| compound | method | density [g/cm³] | number density [atoms/nm³] | mean coordination of the cations |
|---|---|---|---|---|
| amorphous silicon aluminum oxynitride (Si$_{0.87}$Al$_{0.13}$O$_{1.431}$N$_{0.336}$) | a learned potential | 2.469 | 74.071 | 4.009 |